Sn2MoO7 (tin molybdenum oxide) in P2_1/c by r2SCAN+rVV10 -> volume of the conventional unit cell 978.4 Å³, number of formula units Z 8, volume per atom 12.23 Å³
rhombohedral PdAl by r2SCAN+rVV10 -> volume of the conventional unit cell (hexagonal axes, Z = 39) 1108 Å³